Simulation summary

According to TPSS, SnPt₂S₂Se₄ in P3̄m1 has an average DOS within approximately ±0.2 eV of the Fermi level of 0.115 states/eV per atom.
According to LDA (VWN), AgCu₂Ga in P6̄m2 has an average DOS within approximately ±0.2 eV of the Fermi level of 0.227 states/eV per atom and a mean carrier speed at the Fermi energy of 9.735 10⁵ m/s.
At the DFT (r2SCAN) level, Lu₂BiO₂(101) in I4/mmm (3.6 Å thin film) shows an average DOS within approximately ±0.2 eV of the Fermi level of 0.319 states/eV per atom.
At the DFT (r2SCAN) level, ZrCu₂Ga in Fm3̄m shows an average DOS within approximately ±0.2 eV of the Fermi level of 0.280 states/eV per atom, a mean carrier speed at the Fermi energy of 7.941 10⁵ m/s, a ħω_p (directional average) of 5.546 eV and a product of resistivity and electron mean free path, averaged over directions of 12.40 10⁻¹⁶ Ω m².
At the AM05 level, Ba₂AuAl₇ in P4̄m2 shows an average DOS within approximately ±0.2 eV of the Fermi level of 0.360 states/eV per atom.
At the DFT (LDA) level, AgCu₄Sn in F4̄3m shows an average DOS within approximately ±0.2 eV of the Fermi level of 0.366 states/eV per atom.
At the DFT (r2SCAN) level, Nb₂Mo₃Ru₃ in Cmmm shows an average DOS within approximately ±0.2 eV of the Fermi level of 0.891 states/eV per atom.
At the DFT (r2SCAN) level, Co₃NiSiGe(100) in Pmn2₁ (3.7 Å thin film) shows an average DOS within approximately ±0.2 eV of the Fermi level of 0.445 states/eV per atom, a spin polarization ratio near the Fermi energy of -33.41 % and a maximum atom-resolved spin moment of 1.814 μB.
According to PBEsol+SOC, TiFeCoSn(110) in F4̄3m (4.2 Å thin film) (remark: doubtful) has an average DOS within approximately ±0.2 eV of the Fermi level of 1.343 states/eV per atom, a maximum atom-resolved spin moment of 1.800 μB and a maximum on-site orbital magnetic moment (absolute value) of 0.088 μB.
At the DFT (PBEsol) level, RuCoNi₂(112̄0) in P6̄m2 (5.1 Å thin film) shows an average DOS within approximately ±0.2 eV of the Fermi level of 1.605 states/eV per atom, a spin polarization ratio near the Fermi energy of -41.93 % and a maximum atom-resolved spin moment of 1.951 μB.
At the DFT (LDA) level, B2 cobalt monosilicide (under uniaxial strain of +1.6% in the [001] direction) shows an average DOS within approximately ±0.2 eV of the Fermi level of 0.948 states/eV per atom, a mean carrier speed at the Fermi energy of 2.667 10⁵ m/s, a spin polarization ratio near the Fermi energy of -37.47 % and a maximum atom-resolved spin moment of 0.316 μB.
At the MS-B86bl level, CoAuCu in P3m1 shows an average DOS within approximately ±0.2 eV of the Fermi level of 0.666 states/eV per atom, a mean carrier speed at the Fermi energy of 4.455 10⁵ m/s, a spin polarization ratio near the Fermi energy of -53.08 % and a maximum atom-resolved spin moment of 1.801 μB.
At the MS2 level, V3Cu in Cmmm shows an average DOS within approximately ±0.2 eV of the Fermi level of 0.911 states/eV per atom and a mean carrier speed at the Fermi energy of 3.329 10⁵ m/s.
At the hybrid DFT (HSE06) level, Ga₄N₃P in P3m1 shows an average DOS within approximately ±0.2 eV of the Fermi level of 0.038 states/eV per atom.
At the hybrid DFT (HSE06) level, WMoRh2 in Pmmm shows an average DOS within approximately ±0.2 eV of the Fermi level of 0.380 states/eV per atom, a G_VRH of 177.0 GPa, a Hill Young's modulus E_H of 448.1 GPa, a polycrystalline Poisson's ratio ν (Hill average) of 0.266, a polycrystalline longitudinal sound velocity of 6.282 km s⁻¹ and a polycrystalline shear wave velocity of 3.549 km s⁻¹.
At the WC level, TiPt in P4/nmm shows an average DOS within approximately ±0.2 eV of the Fermi level of 1.107 states/eV per atom and a mean carrier speed at the Fermi energy of 3.241 10⁵ m/s.
According to rVV10, niobium germanium carbide MAX phase in P6₃/mmc has an average DOS within approximately ±0.2 eV of the Fermi level of 0.396 states/eV per atom.
According to DFT (PBEsol), ditungsten boride in I4/mcm (under an applied pressure of 3 GPa) has an average DOS within approximately ±0.2 eV of the Fermi level of 0.573 states/eV per atom.
According to BEEF-vdW, V₆CrRu in Cmmm (under an applied pressure of 5 GPa) has an average DOS within approximately ±0.2 eV of the Fermi level of 1.068 states/eV per atom.
According to TM, Ti₃NbCN₃ in Pmm2 has an average DOS within approximately ±0.2 eV of the Fermi level of 0.390 states/eV per atom.
According to SOGGA, a (10-11) film of BaGa₃ (~7 Å thick) has an average DOS within approximately ±0.2 eV of the Fermi level of 0.653 states/eV per atom.
According to DFT (LDA), Sr₄PdAg₃ in R3̄m has an average DOS within approximately ±0.2 eV of the Fermi level of 0.624 states/eV per atom.
At the r2SCAN+SOC level, Ti2Sn in P63/mmc (+1.2% shear strain between [1-100] and [0001]) (remark: doubtful: the average over energy may be far from the value at the Fermi level itself, and can even change the other way) shows an average DOS within approximately ±0.2 eV of the Fermi level of 0.474 states/eV per atom.
According to DFT (PBEsol), a (10-10) film of CaAuSb (about 8 Å thick, with In for the outermost Au) has an average DOS within approximately ±0.2 eV of the Fermi level of 0.619 states/eV per atom.
At the TM level, HfTiVTe₆ in P3m1 (under biaxial strain of +1.6% in the (0001) plane, other dimensions fixed) shows an average DOS within approximately ±0.2 eV of the Fermi level of 0.573 states/eV per atom, a spin polarization ratio near the Fermi energy of 44.59 % and a maximum atom-resolved spin moment of 1.528 μB.
According to DFT (r2SCAN), Mg4RhAu in Cmmm has an average DOS within approximately ±0.2 eV of the Fermi level of 0.379 states/eV per atom.
At the DFT (r2SCAN) level, Y₂ZnPt₃ in R3̄m shows an average DOS within approximately ±0.2 eV of the Fermi level of 0.453 states/eV per atom, a G_VRH of 59.47 GPa, a Hill Young's modulus E_H of 157.6 GPa, an elastic stiffness c11 of 268.5 GPa, an elastic stiffness c12 of 83.95 GPa and an elastic stiffness c13 of 96.85 GPa.
At the DFT (PBEsol) level, Mn₂FeGe in F4̄3m (remark: doubtful) shows an average DOS within approximately ±0.2 eV of the Fermi level of 0.393 states/eV per atom, a mean carrier speed at the Fermi energy of 1.886 10⁵ m/s, a spin polarization ratio near the Fermi energy of 71.77 %, a G_VRH of 121.9 GPa, a Hill Young's modulus E_H of 309.7 GPa and an elastic stiffness c11 of 327.6 GPa.
At the r2SCAN+rVV10 level, nickel nitride in P6₃22 ((101̄0)-plane biaxial strain: +3%) shows an average DOS within approximately ±0.2 eV of the Fermi level of 0.587 states/eV per atom.
According to DFT (r2SCAN), Ta₂WB₆ in R3̄m (under uniaxial strain of -2% in the [112̄0] direction) has an average DOS within approximately ±0.2 eV of the Fermi level of 0.329 states/eV per atom, an E_strained − E_unstrained of 6.121 meV per atom and a uniaxial tensile stress (negative in compression) of -10.84 GPa.
At the DFT (PBEsol) level, DyCu₂Si₂(100) in I4/mmm (3.9 Å thin film) (remark: doubtful) shows an average DOS within approximately ±0.2 eV of the Fermi level of 1.806 states/eV per atom.
According to WC, NbW₃Ru₂C₃ in P3m1 has an average DOS within approximately ±0.2 eV of the Fermi level of 0.643 states/eV per atom.